r²SCAN+rVV10 predicts that amorphous In20Ga8S66Se6 (remark: a learned potential made the glass) has a c$_{v}$ (harmonic, 500 K) of 0.441 kJ/(kg K) and a c$_{v}$ (harmonic, 600 K) of 0.446 kJ/(kg K). r²SCAN+rVV10 predicts that amorphous TiNbScZrO$_{x}$ (Ti:Nb:Sc:Zr = 45:40:10:5) (remark: a learned potential made the glass) has a c$_{v}$ (harmonic, 500 K) of 0.677 kJ/(kg K) and a c$_{v}$ (harmonic, 600 K) of 0.702 kJ/(kg K). r²SCAN+rVV10 predicts that amorphous Ge–As–Sb–Se (12 at.% Ge, 23 at.% As, 25 at.% Sb and 40 at.% Se) (remark: a learned potential made the glass) has a c$_{v}$ (harmonic, 500 K) of 0.279 kJ/(kg K) and a c$_{v}$ (harmonic, 600 K) of 0.280 kJ/(kg K). r²SCAN+rVV10 gives amorphous InZnWO$_{x}$ (In:Zn:W = 64:23:13) (remark: a learned potential made the glass) a c$_{v}$ (harmonic, 100 K) of 0.172 kJ/(kg K), a c$_{v}$ (harmonic, 150 K) of 0.244 kJ/(kg K), a c$_{v}$ (harmonic, 200 K) of 0.299 kJ/(kg K), a c$_{v}$ (harmonic, 250 K) of 0.338 kJ/(kg K), a c$_{v}$ (harmonic, 300 K) of 0.367 kJ/(kg K) and a c$_{v}$ (harmonic, 400 K) of 0.403 kJ/(kg K). r²SCAN+rVV10 gives amorphous Ge–Sb–Se (23 at.% Ge, 11 at.% Sb and 66 at.% Se) (remark: a learned potential made the glass) a c$_{v}$ (harmonic, 500 K) of 0.297 kJ/(kg K) and a c$_{v}$ (harmonic, 600 K) of 0.299 kJ/(kg K). r²SCAN gives amorphous Fe72B17Zr11 (remark: a learned potential made the glass) a c$_{v}$ (harmonic, 100 K) of 0.229 kJ/(kg K), a c$_{v}$ (harmonic, 150 K) of 0.317 kJ/(kg K), a c$_{v}$ (harmonic, 200 K) of 0.367 kJ/(kg K), a c$_{v}$ (harmonic, 250 K) of 0.398 kJ/(kg K), a c$_{v}$ (harmonic, 300 K) of 0.418 kJ/(kg K) and a c$_{v}$ (harmonic, 400 K) of 0.440 kJ/(kg K). r²SCAN+rVV10 gives amorphous As21Ge15Te64 (remark: a learned potential made the glass) a c$_{v}$ (harmonic, 500 K) of 0.228 kJ/(kg K) and a c$_{v}$ (harmonic, 600 K) of 0.228 kJ/(kg K). r²SCAN predicts that amorphous Ni–Mo (55 at.% Ni and 45 at.% Mo) (remark: a learned potential made the glass) has a c$_{v}$ (harmonic, 500 K) of 0.322 kJ/(kg K) and a c$_{v}$ (harmonic, 600 K) of 0.325 kJ/(kg K). r²SCAN+rVV10 gives amorphous Hf90Ba10 oxide (remark: a learned potential made the glass) a c$_{v}$ (harmonic, 100 K) of 0.121 kJ/(kg K), a c$_{v}$ (harmonic, 150 K) of 0.174 kJ/(kg K), a c$_{v}$ (harmonic, 200 K) of 0.217 kJ/(kg K), a c$_{v}$ (harmonic, 250 K) of 0.248 kJ/(kg K), a c$_{v}$ (harmonic, 300 K) of 0.271 kJ/(kg K) and a c$_{v}$ (harmonic, 400 K) of 0.301 kJ/(kg K). r²SCAN+rVV10 predicts that amorphous Si91B9 oxide (remark: a learned potential made the glass; the cells have voids) has a c$_{v}$ (harmonic, 100 K) of 0.262 kJ/(kg K), a c$_{v}$ (harmonic, 150 K) of 0.412 kJ/(kg K), a c$_{v}$ (harmonic, 200 K) of 0.540 kJ/(kg K), a c$_{v}$ (harmonic, 250 K) of 0.648 kJ/(kg K), a c$_{v}$ (harmonic, 300 K) of 0.740 kJ/(kg K) and a c$_{v}$ (harmonic, 400 K) of 0.884 kJ/(kg K). r²SCAN+rVV10 gives amorphous SiAlZrO$_{x}$ (Si:Al:Zr = 50:29:21) (remark: a learned potential made the glass) a c$_{v}$ (harmonic, 100 K) of 0.229 kJ/(kg K), a c$_{v}$ (harmonic, 150 K) of 0.365 kJ/(kg K), a c$_{v}$ (harmonic, 200 K) of 0.478 kJ/(kg K), a c$_{v}$ (harmonic, 250 K) of 0.570 kJ/(kg K), a c$_{v}$ (harmonic, 300 K) of 0.645 kJ/(kg K) and a c$_{v}$ (harmonic, 400 K) of 0.753 kJ/(kg K). r²SCAN+rVV10 predicts that amorphous InSiZnO$_{x}$ (In:Si:Zn = 70:21:9) (remark: a learned potential made the glass) has a c$_{v}$ (harmonic, 500 K) of 0.480 kJ/(kg K) and a c$_{v}$ (harmonic, 600 K) of 0.498 kJ/(kg K). r²SCAN+rVV10 gives amorphous (In$_{0.57}$Ga$_{0.43}$)$_{2}$O$_{3}$ (remark: a learned potential made the glass) a c$_{v}$ (harmonic, 500 K) of 0.470 kJ/(kg K) and a c$_{v}$ (harmonic, 600 K) of 0.484 kJ/(kg K). r²SCAN+rVV10 predicts that amorphous Si55B29H11C5 at 2.268 g/cm³ (remark: a learned potential made the glass) has a c$_{v}$ (harmonic, 100 K) of 0.284 kJ/(kg K), a c$_{v}$ (harmonic, 150 K) of 0.470 kJ/(kg K), a c$_{v}$ (harmonic, 200 K) of 0.624 kJ/(kg K), a c$_{v}$ (harmonic, 250 K) of 0.747 kJ/(kg K), a c$_{v}$ (harmonic, 300 K) of 0.842 kJ/(kg K) and a c$_{v}$ (harmonic, 400 K) of 0.973 kJ/(kg K). r²SCAN+rVV10 predicts that amorphous B$_{0.522}$N$_{0.478}$:H (8 at.% H, 2.924 g/cc) (remark: a learned potential made the glass) has a c$_{v}$ (harmonic, 100 K) of 0.0967 kJ/(kg K), a c$_{v}$ (harmonic, 150 K) of 0.248 kJ/(kg K), a c$_{v}$ (harmonic, 200 K) of 0.435 kJ/(kg K), a c$_{v}$ (harmonic, 250 K) of 0.629 kJ/(kg K), a c$_{v}$ (harmonic, 300 K) of 0.816 kJ/(kg K) and a c$_{v}$ (harmonic, 400 K) of 1.13 kJ/(kg K). r²SCAN+rVV10 predicts that amorphous Zn57Sn43 oxide (remark: a learned potential made the glass) has a c$_{v}$ (harmonic, 100 K) of 0.190 kJ/(kg K), a c$_{v}$ (harmonic, 150 K) of 0.276 kJ/(kg K), a c$_{v}$ (harmonic, 200 K) of 0.342 kJ/(kg K), a c$_{v}$ (harmonic, 250 K) of 0.390 kJ/(kg K), a c$_{v}$ (harmonic, 300 K) of 0.425 kJ/(kg K) and a c$_{v}$ (harmonic, 400 K) of 0.469 kJ/(kg K). r²SCAN+rVV10 gives amorphous Al-Si-O-N (cation ratio Al:Si = 55:45, N/(N+O) = 0.42) (remark: a learned potential made the glass) a c$_{v}$ (harmonic, 100 K) of 0.203 kJ/(kg K), a c$_{v}$ (harmonic, 150 K) of 0.367 kJ/(kg K), a c$_{v}$ (harmonic, 200 K) of 0.514 kJ/(kg K), a c$_{v}$ (harmonic, 250 K) of 0.639 kJ/(kg K), a c$_{v}$ (harmonic, 300 K) of 0.742 kJ/(kg K) and a c$_{v}$ (harmonic, 400 K) of 0.891 kJ/(kg K). r²SCAN+rVV10 gives amorphous In40Sn23Zn23W14 oxide (remark: a learned potential made the glass) a c$_{v}$ (harmonic, 500 K) of 0.429 kJ/(kg K) and a c$_{v}$ (harmonic, 600 K) of 0.443 kJ/(kg K). r²SCAN+rVV10 predicts that amorphous Ge36As27P7Te30 (remark: a learned potential made the glass) has a c$_{v}$ (harmonic, 100 K) of 0.201 kJ/(kg K), a c$_{v}$ (harmonic, 150 K) of 0.239 kJ/(kg K), a c$_{v}$ (harmonic, 200 K) of 0.257 kJ/(kg K), a c$_{v}$ (harmonic, 250 K) of 0.267 kJ/(kg K), a c$_{v}$ (harmonic, 300 K) of 0.273 kJ/(kg K) and a c$_{v}$ (harmonic, 400 K) of 0.279 kJ/(kg K). r²SCAN+rVV10 gives amorphous Ge31Sb30Se34S5 (remark: a learned potential made the glass) a c$_{v}$ (harmonic, 100 K) of 0.205 kJ/(kg K), a c$_{v}$ (harmonic, 150 K) of 0.241 kJ/(kg K), a c$_{v}$ (harmonic, 200 K) of 0.258 kJ/(kg K), a c$_{v}$ (harmonic, 250 K) of 0.267 kJ/(kg K), a c$_{v}$ (harmonic, 300 K) of 0.272 kJ/(kg K) and a c$_{v}$ (harmonic, 400 K) of 0.278 kJ/(kg K). r²SCAN+rVV10 predicts that amorphous Ge18Sb17Se65 (remark: a learned potential made the glass) has a c$_{v}$ (harmonic, 100 K) of 0.207 kJ/(kg K), a c$_{v}$ (harmonic, 150 K) of 0.245 kJ/(kg K), a c$_{v}$ (harmonic, 200 K) of 0.263 kJ/(kg K), a c$_{v}$ (harmonic, 250 K) of 0.273 kJ/(kg K), a c$_{v}$ (harmonic, 300 K) of 0.279 kJ/(kg K) and a c$_{v}$ (harmonic, 400 K) of 0.285 kJ/(kg K). r²SCAN+rVV10 gives amorphous Zn54Ge30Sn16 oxide (remark: a learned potential made the glass) a c$_{v}$ (harmonic, 500 K) of 0.549 kJ/(kg K) and a c$_{v}$ (harmonic, 600 K) of 0.568 kJ/(kg K). r²SCAN+rVV10 gives amorphous Hf85Mg10La5 oxide (remark: a learned potential made the glass) a c$_{v}$ (harmonic, 500 K) of 0.336 kJ/(kg K) and a c$_{v}$ (harmonic, 600 K) of 0.347 kJ/(kg K). r²SCAN+rVV10 gives amorphous SiLaO$_{x}$ (Si:La = 66:34) (remark: a learned potential made the glass) a c$_{v}$ (harmonic, 500 K) of 0.613 kJ/(kg K) and a c$_{v}$ (harmonic, 600 K) of 0.645 kJ/(kg K).